Simulation summary

K2NiF4-type Sr$_{2}$CrO$_{4}$ | PBE | unit cell volume (14 atoms) 184.8 Å³ | volume per atom 13.20 Å³
SbOI (space group #62) | r2SCAN+rVV10 | unit cell volume (Z = 4) 322.6 Å³ | volume per atom 26.88 Å³
Sr2FeTaO6 (space group P4/mmm) | PBEsol (remark: doubtful) | unit cell volume (10 atoms) 123.3 Å³
rhombohedral Bi$_{2}$Te$_{3}$ (space group #166) | r2SCAN+D3(BJ) | unit cell volume (hexagonal axes) 524.6 Å³ | number of atoms in the cell 15